DFT results

- CaNi(AsO4)(OH) (P212121): r2SCAN+U cell volume V (Z = 4) 392.0 Å³
- 1T-nickel ditelluride (P-3m1, trigonal): rev-vdW-DF2 cell volume V 67.82 Å³, number of atoms in the cell 3, volume per atom 22.61 Å³